formula; space group; functional; reflectance (450 nm) [%]; reflectance (550 nm) [%]; reflectance (633 nm) [%]; reflectance (650 nm) [%]
BaTa5O8; P4/m; DFT (r2SCAN); 35; 36; 32; 31
LaRh₆Sn₃Si; No. 187; DFT (r2SCAN); 51; 52; 53; 54
GaSn2; R-3m; DFT (r2SCAN); 88; 87; 83; 82
Ba₂CuGa₇; No. 115; DFT (r2SCAN); 55; 58; 59; 58
ScTiCu; P4/nmm; DFT (r2SCAN); 47; 62; 59; 59
Ca₂Pt₄Si₃Sb; No. 115; DFT (r2SCAN); 52; 55; 66; 66
LaAuN; No. 129; DFT (r2SCAN); 29; 35; 37; 37
YbGa₅; No. 139; DFT (r2SCAN); 61; 61; 60; 61
LaRh₂Ga₉; No. 191; DFT (r2SCAN); 65; 64; 65; 65
Y3Ni6Si2; Im-3m; DFT (r2SCAN); 44; 66; 67; 68
LaPt₂Si₂; No. 129; DFT (r2SCAN); 39; 42; 48; 48
In₆SnBi; No. 123; DFT (r2SCAN); 83; 83; 84; 84